Q: What does GGA-PBEsol give for hexagonal Ti6CuTe2 (space group P-62m)?
A: The conventional cell volume is 154.1 Å³, the number of atoms in the cell is 9 and the volume per atom is 17.12 Å³.

Task: estimate the PET-OMAD-S (machine-learned potential) result for In5P3Sb2 (space group C2).
Answer: cell volume (20 atoms) 573.1 Å³ and volume per atom 28.66 Å³

Task: estimate the HSE result for Li3Sc3Ag3Al2Ga (space group Imm2).
Answer: cell volume V 403.8 Å³ and number of formula units Z 2

Q: What does PET-OMat-S (machine-learned potential) give for cubic VNiSi (space group F-43m)?
A: The volume of the conventional unit cell (12 atoms) is 163.6 Å³.